DFT results

Compound  Space group  Method  Remark  Bulk/shear modulus ratio  Longitudinal sound velocity [km s⁻¹]  Transverse sound velocity [km s⁻¹]  Average sound speed v_avg [km s⁻¹]  Debye temperature (ΘD) [K]  Minimum lattice thermal conductivity [W/(m K)]  lab value
Co2ScC  P6_222  DFT (r2SCAN)  metallic, and in good metals electrons carry most of the heat  2.81  6.60  3.24  3.64  482  1.4  -
Ca3Ni4Sn2  C2/m  DFT (r2SCAN)  metallic, and in good metals electrons carry most of the heat  2.35  4.54  2.37  2.65  289  0.69  -
MgHf2Ti  P4/mmm  DFT (r2SCAN)  metallic, and in good metals electrons carry most of the heat  1.85  4.07  2.28  2.54  274  0.63  -
Ga4CuY  Cmcm  DFT (r2SCAN)  metallic, and in good metals electrons carry most of the heat  2.52  4.38  2.23  2.50  288  0.73  -
monoclinic praseodymium orthoniobate  -  DFT (r2SCAN)  -  2.71  5.23  2.60  2.92  363  1.0  -
SrTiO3  P21/m  DFT (r2SCAN)  -  2.27  5.72  3.01  3.37  395  1.0  SrTiO3 (perovskite, Pm-3m): longitudinal speed of sound = 8.03 km/s (isotropic aggregate), Debye temperature = 689.6 K (298 K, from elastic constants, from room-temperature elastic constants); SrTiO3 (perovskite, cubic, Pm-3m): transverse speed of sound = 4.778 km/s (298 K, Hill average of single-crystal constants, ultrasonic pulse)
Ru6NbY5  Immm  DFT (r2SCAN)  metallic, and in good metals electrons carry most of the heat  2.28  5.02  2.64  2.95  330  0.81  -
Pt2MoGeSi2  Pmc2_1  DFT (r2SCAN)  metallic, and in good metals electrons carry most of the heat  2.11  5.35  2.88  3.22  387  1.0  -
C6H4FeN3O4S  P-1  r2SCAN+rVV10  -  2.50  3.08  1.57  1.76  231  0.67  -
Sn2AgY  P4/mmm  DFT (r2SCAN)  metallic, and in good metals electrons carry most of the heat  2.78  3.68  1.81  2.03  211  0.50  -
SnHfO4  I4_1md  DFT (r2SCAN)  -  2.14  6.59  3.53  3.94  508  1.4  -
NiZr6Sb2  P-62m  DFT (r2SCAN)  metallic, and in good metals electrons carry most of the heat  1.81  5.36  3.02  3.36  361  0.82  -
TaMoTe4  Pmn21  r2SCAN+rVV10  metallic, and in good metals electrons carry most of the heat  2.26  3.03  1.60  1.79  179  0.39  -
Nd3NS3  Pnma  DFT (r2SCAN)  -  1.86  4.33  2.42  2.70  281  0.63  -
NbVFe  Amm2  DFT (r2SCAN)  metallic, and in good metals electrons carry most of the heat  2.20  6.09  3.24  3.62  443  1.2  -
chromium(IV) fluoride  C2/c  r2SCAN+U+rVV10  -  1.17  3.93  2.49  2.74  359  0.96  -
La2SrO4  Cmcm  DFT (r2SCAN)  -  3.86  4.80  2.11  2.38  273  0.75  -
CaY2Zr3N6  C2/m  DFT (r2SCAN)  metallic, and in good metals electrons carry most of the heat  1.35  8.18  4.99  5.51  695  1.8  -
ordered SnTe0.2Se0.8  C2/m  r2SCAN+rVV10  metallic, and in good metals electrons carry most of the heat  1.67  3.90  2.25  2.50  246  0.51  -
Sn3Pt2PdLa3  P-62m  DFT (r2SCAN)  metallic, and in good metals electrons carry most of the heat  2.24  3.95  2.09  2.34  241  0.54  -
Ba2RhO4  I4/mmm  DFT (r2SCAN)  metallic, and in good metals electrons carry most of the heat  2.38  5.21  2.70  3.02  363  0.96  -
Zn6Fe  Fm-3m  DFT (r2SCAN)  metallic, and in good metals electrons carry most of the heat  2.22  4.56  2.42  2.70  330  0.88  -